In₄NP₂As (space group Cm)
functional: DFT-r2SCAN
formation energy: -0.2 eV per atom

Y₅RuPd₄ intermetallic (space group P4/mmm)
functional: DFT-r2SCAN
mean Bader charge (Y): 1.62 e
mean Bader charge (Ru): -1.76 e
mean Bader charge (Pd): -1.58 e